We ran r2SCAN on Sc2ZrCu4Si4 in Immm and found that its real dielectric function ε_1(633 nm) is 12 and its imaginary relative permittivity (2nk) at 633 nm is 19.
When MgSbO₅P in C2/c is calculated with r2SCAN+U+rVV10, the formation energy from the elements is -2.42 eV per atom.
We ran r2SCAN with HSE06 band edges on V vacancy in α-Zn2V2O7 in C2/c (remark: further charges may be stable) and found that its ε(+1/0) − E_v is 1.26 eV, its E_c − ε(+1/0) is 2.77 eV, its ε(0/-1) − E_v is 1.93 eV, its E_c − ε(0/-1) is 2.11 eV, its ε(-1/-2) − E_v is 2.77 eV and its E_c − ε(-1/-2) is 1.27 eV.
We ran r2SCAN on Ti2Co5SiB2 in P4/mbm and found that its worst-axis resistivity scaling figure of merit ρ_0 × λ is 42.7 ×10⁻¹⁶ Ω m² and its transport spin polarization is 100 %.
We ran r2SCAN+U on FeTiO3 in P1 and found that its pressure coefficient of the highest-frequency mode is 3.3 cm-1/GPa, its Grueneisen coefficient of the highest-lying vibrational mode is 0.86, its lowest mode Grüneisen parameter γ_i, excluding modes below 50 cm-1 is 0.73 and its bulk modulus is 182 GPa. As measured, FeTiO3 (ilmenite, R-3) has a bulk modulus of 170 GPa (refined with K' = 8).
When Co₈AgNiPt₂ in P2/m is calculated with PBEsol, the lattice constant a is 5.153 Å, the lattice constant b is 3.562 Å, the length of lattice vector c is 8.149 Å, the mass density is 12.01 g/cm3, the average distance from each atom to its closest neighbor is 2.457 Å and the conventional unit cell angle β is 108.1 deg.
When AuPdMg₃ in Cmcm is calculated with r2SCAN, the Pd 4d PDOS at E_F (states/eV/Pd atom) is 0.14 and the Au 5d PDOS at E_F (states/eV/Au atom) is 0.045.
When AlDy₂FrO₅ in R32 is calculated with r2SCAN+rVV10 (remark: 4f moments left out), the magnetic moment is 0.00 Bohr magnetons per atom.
When Ca₅Ge₂As₂ in Cmce is calculated with r2SCAN+rVV10, the formation energy from the elements is -1.05 eV per atom.
When Mg₄Sc in I4/m is calculated with r2SCAN, the V_zz(Sc) is -0.50 ×10²¹ V/m², the (V_xx − V_yy)/V_zz at the Sc site is 0.00, the magnitude of C_Q(Sc) is 2.64 MHz, the highest nuclear quadrupole resonance frequency of scandium is 0.566 MHz, the V_zz(Mg) is 0.53 ×10²¹ V/m² and the (V_xx − V_yy)/V_zz at the Mg site is 0.04.
When MnGa2TeO8 in Cmmm is calculated with r2SCAN+U, the Mn root mean square displacement (1D RMSD) at 0 K is 0.034 Å, the Ga root mean square displacement (1D RMSD) at 0 K is 0.036 Å, the Te root mean square displacement (1D RMSD) at 0 K is 0.027 Å and the O root mean square displacement (1D RMSD) at 0 K is 0.052 Å.
We ran PBEsol on ordered Zr₂CS₀.₅Se₀.₅ in P-6m2 and found that its lowest optical-branch frequency at the BZ center (negative for an imaginary mode) is 105.2 cm-1, its ρ_ab (phonon-limited, 300 K) is 11.85 μΩ·cm, its phonon-limited resistivity along the c axis at 300 K is 22.89 μΩ·cm, its λ_ep is 0.131 and its conduction-electron mean free path at 300 K is 23.36 nm.
When V₃Sb(100) (Pm-3n) on a NbO(100) (Pm-3m) substrate is calculated with r2SCAN+rVV10, the ideal work of separation is 3.90 J/m2, the shortest interatomic distance across the interface is 2.00 Å and the ΔΦ (film relative to the substrate) is 0.38 eV.
When Li₅NCl₂ in R-3m is calculated with r2SCAN, the isochoric specific heat capacity (298 K) is 1.36 J/(g K).
We ran r2SCAN on BaGa2O4 in Cc and found that its average second-order on-site IFC of Ba atoms is 108 N/m, its average second-order on-site IFC of Ga atoms is 363 N/m and its average second-order on-site IFC of O atoms is 217 N/m.
We ran r2SCAN+rVV10 on amorphous LaBaOx (La:Ba = 92:8) (remark: a learned potential made the glass) and found that its ρ is 5.956 g/cm3, its Young's modulus is 63.7 GPa, its mean cationic coordination number ⟨CN⟩ is 6.02, its bond length (mean) is 2.455 Å and its E_form is -3.58 eV per atom.
We ran r2SCAN on the PdMnSi (10-10) surface in P-62m (outermost layer Mn, subsurface Si) and found that its mean tensile surface stress (τ_11 + τ_22)/2 is 1.2 N/m.
We ran r2SCAN on GaZn₂La₈ in C2/m and found that its volume per atom is 31.3 Å3/atom.
We ran optB88-vdW on ordered Sn₀.₈Ge₀.₂S₀.₂Se₁.₈ in Cm (remark: doubtful) and found that its electron effective mass is 0.38 m_0.
We ran r2SCAN on Zn₄CrHf in F-43m and found that its magnetization is 0.26 T and its spin polarisation at the Fermi level is -99 %.
We ran HSE06 on BaSi₇N₁₀ in Pc and found that its ion-clamped dielectric constant is 3.98, its index of refraction is 1.99, its optical anisotropy Δn is 0.015, its reflectance R (hν < E_g) is 0.110 and its electronic part of the polarisability (α_el) is 25.4 Å³ per formula unit.
We ran PBEsol+U on Ni₄SrO₈ in R-3m (remark: without LO-TO splitting) and found that its highest phonon wavenumber at q = 0 (without LO–TO splitting) is 643 cm-1.
We ran r2SCAN on Re on In2AsP(110) and found that its energy per unit interface area is 1.20 J/m2.
When C₇H₆Cl₂N₂O in P2₁/c is calculated with r2SCAN+rVV10, the energy offset between the first and second valence bands is 0.00 eV.